1. K6CdO4 [P63mc], at 300 K: r2SCAN meta-GGA κL,a 1.5 W/(m·K), κL,b 1.5 W/(m·K), κph ∥ c 1.8 W/(m·K)
2. tetragonal CaPd2PAs [I4mm]: HSE06 hybrid DFT average DOS within approximately ±0.2 eV of the Fermi level 0.309 states/eV per atom
3. chalcopyrite AgInTe2: GGA-PBEsol a-axis length 6.429 Å, lattice parameter c 12.773 Å; vs observed: a = 6.406 Å (chalcopyrite)
4. tetragonal Cs8PI5 [I-4]: r²SCAN+rVV10 electron occupation of the 5p subshell per cesium atom 6.0, occupied Cs 5p band centre relative to the VBM -10.12 eV, electron occupation of the 3p subshell per phosphorus atom 4.9, occupied P 3p band centre relative to the VBM -0.06 eV, electron occupation of the 5p subshell per iodine atom 5.7, occupied I 5p band centre relative to the VBM -3.88 eV
5. monoclinic ScSeS [C2/m]: r²SCAN with spin–orbit coupling (remark: The undoped crystal's own electrons and holes change the coefficient by 10 μV/K or more up to 10¹⁹ per cm³ at 600 K and up to 10²⁰ at 900 K, and the second set's often at heavier doping and lower temperature too. Those values hang on the gap, and on giving electrons and holes the same relaxation time. r2SCAN usually makes a gap too narrow. HSE06 gives these bands a gap of 0.89 eV) Seebeck coefficient S of the undoped material in its most conductive direction at 300 K -179 μV/K, Seebeck coefficient S of the undoped material in its most conductive direction at 600 K -26 μV/K, Seebeck coefficient S of the undoped material in its most conductive direction at 900 K 15 μV/K, undoped Seebeck coefficient along the second-best conducting direction at 300 K 280 μV/K, undoped Seebeck coefficient along the second-best conducting direction at 600 K 95 μV/K, undoped Seebeck coefficient along the second-best conducting direction at 900 K 45 μV/K
6. Cs2KGdH6 [Fm-3m]: HSE06 hybrid DFT V/N 23.1 A^3/atom
7. rhombohedral Mg6Ga12Sn [R-3]: r2SCAN meta-GGA color coordinate L* 91, CIE 1976 a* coordinate 0.00, CIELAB b* 1, metric chroma C*ab 1
8. CsPuO4 [P21/c]: r²SCAN+U calculated band gap 1.94 eV